DFT results

r2SCAN meta-GGA gives tetragonal ScY<sub>14</sub>La (P4/mmm) a formation energy relative to the convex hull of 84 meV per atom, a cohesive energy of the solid of 4.02 eV/atom, a D(E<sub>F</sub>) of 1.45 per eV per atom, a bare Sommerfeld coefficient of 54.7 mJ/(mol K²) and a mass density of 4.46 g/cm³. r2SCAN meta-GGA predicts that Y2Zn17 (P63/mmc) has a formation energy relative to the convex hull of 0.0 meV per atom, a cohesive energy of the solid of 2.03 eV/atom, a D(E<sub>F</sub>) of 0.23 per eV per atom, a bare Sommerfeld coefficient of 10.5 mJ/(mol K²) and a mass density of 7.29 g/cm³. r2SCAN meta-GGA gives monoclinic Nb<sub>4</sub>Zr<sub>2</sub>C<sub>3</sub>As<sub>3</sub> (C2/c) a formation energy relative to the convex hull of 9 meV per atom, a cohesive energy of the solid of 6.61 eV/atom, a D(E<sub>F</sub>) of 0.25 per eV per atom, a bare Sommerfeld coefficient of 7.0 mJ/(mol K²) and a mass density of 7.53 g/cm³. r2SCAN+rVV10 predicts that tetragonal gallium bismuthide (GaBi) (P4/nmm) has a formation energy relative to the convex hull of 74 meV per atom, a cohesive energy of the solid of 2.72 eV/atom, a D(E<sub>F</sub>) of 0.36 per eV per atom, a bare Sommerfeld coefficient of 1.70 mJ/(mol K²), a mass density of 8.61 g/cm³ and a SOC-corrected formation energy of 0.084 eV/atom. r2SCAN meta-GGA gives tetragonal GaIn<sub>2</sub>La<sub>9</sub> (P4/mmm) a formation energy relative to the convex hull of 30 meV per atom, a cohesive energy of the solid of 3.94 eV/atom, a D(E<sub>F</sub>) of 1.27 per eV per atom, a bare Sommerfeld coefficient of 35.8 mJ/(mol K²) and a mass density of 6.73 g/cm³. r2SCAN meta-GGA predicts that VFePd2 (P4/mmm) has a formation energy relative to the convex hull of 5 meV per atom, a cohesive energy of the solid of 4.62 eV/atom, a D(E<sub>F</sub>) of 0.60 per eV per atom, a bare Sommerfeld coefficient of 5.60 mJ/(mol K²) and a mass density of 9.46 g/cm³. r2SCAN meta-GGA predicts that orthorhombic Sn<sub>4</sub>Pd<sub>4</sub>La<sub>3</sub> (Immm) has a formation energy relative to the convex hull of 35 meV per atom, a cohesive energy of the solid of 4.64 eV/atom, a D(E<sub>F</sub>) of 0.55 per eV per atom, a bare Sommerfeld coefficient of 14.3 mJ/(mol K²), a mass density of 8.03 g/cm³ and a SOC-corrected formation energy of -0.892 eV/atom. r2SCAN meta-GGA predicts that monoclinic Pd<sub>2</sub>Ni<sub>2</sub>VHf<sub>2</sub>As<sub>4</sub> (Pm) has a formation energy relative to the convex hull of 21 meV per atom, a cohesive energy of the solid of 4.93 eV/atom, a D(E<sub>F</sub>) of 0.26 per eV per atom, a bare Sommerfeld coefficient of 6.8 mJ/(mol K²), a mass density of 9.63 g/cm³ and a SOC-corrected formation energy of -0.709 eV/atom.